First-principles data

compound & space group & functional & remark & result \\
\hline
monolayer MoTe$_2$/Al$_2$Zr$_2$O$_7$ interface & - & dielectric-dependent PBE0 & a learned potential made the glass; this method failed its lab check & calculated insulator gap 6.333 eV \\
Ti$_2$VP$_3$O$_{12}$ & R-3c, #167 & r²SCAN+U & - & bulk modulus 144 GPa \\